DFT results

We ran DFT-r2SCAN on CuPtSc (Cmcm, orthorhombic) and found that its orbital-resolved DOS at E$_F$ for Sc 3d (eV⁻¹ per Sc atom) is 0.51, its orbital-resolved DOS at E$_F$ for Pt 5d (eV⁻¹ per Pt atom) is 0.14 and its orbital-resolved DOS at E$_F$ for Cu 3d (eV⁻¹ per Cu atom) is 0.080.
When Y4AuAsTe2 (P2/m) is calculated with r2SCAN+rVV10, the orbital-resolved DOS at E$_F$ for Y 4d (eV⁻¹ per Y atom) is 0.92, the orbital-resolved DOS at E$_F$ for Au 5d (eV⁻¹ per Au atom) is 0.057, the orbital-resolved DOS at E$_F$ for As 4s (eV⁻¹ per As atom) is 0.004, the orbital-resolved DOS at E$_F$ for As 4p (eV⁻¹ per As atom) is 0.087, the orbital-resolved DOS at E$_F$ for Te 5s (eV⁻¹ per Te atom) is 0.007 and the orbital-resolved DOS at E$_F$ for Te 5p (eV⁻¹ per Te atom) is 0.11.
When GaPt$_3$Mg$_2$Ce$_3$ (Amm2, orthorhombic) is calculated with DFT-r2SCAN, the orbital-resolved DOS at E$_F$ for Ce 5d (eV⁻¹ per Ce atom) is 0.89, the orbital-resolved DOS at E$_F$ for Ce 4f (eV⁻¹ per Ce atom) is 2.07, the orbital-resolved DOS at E$_F$ for Pt 5d (eV⁻¹ per Pt atom) is 0.15, the orbital-resolved DOS at E$_F$ for Ga 4s (eV⁻¹ per Ga atom) is 0.044 and the orbital-resolved DOS at E$_F$ for Ga 4p (eV⁻¹ per Ga atom) is 0.71.
When Ti4CuGaC2 (P-6m2) is calculated with DFT-r2SCAN, the orbital-resolved DOS at E$_F$ for Ti 3d (eV⁻¹ per Ti atom) is 0.75, the orbital-resolved DOS at E$_F$ for Cu 3d (eV⁻¹ per Cu atom) is 0.15, the orbital-resolved DOS at E$_F$ for Ga 4s (eV⁻¹ per Ga atom) is 0.025, the orbital-resolved DOS at E$_F$ for Ga 4p (eV⁻¹ per Ga atom) is 0.17 and the orbital-resolved DOS at E$_F$ for C 2p (eV⁻¹ per C atom) is 0.065.